Calculated properties

formula & space group & functional & bulk modulus B$_0$ [GPa] \\
\hline
ScNiGa intermetallic & Imma & SevenNet-l3i5 (machine-learned potential) & 118 \\
TiPt2S5Se & P3m1 & rVV10 & 47 \\
Mg$_2$Zn$_3$Ga$_3$ intermetallic & Pmmm & DFT (r2SCAN) & 66 \\
barium strontium gold arsenide BaSrAu$_2$As$_2$ & Pnnm & r2SCAN+rVV10 & 63 \\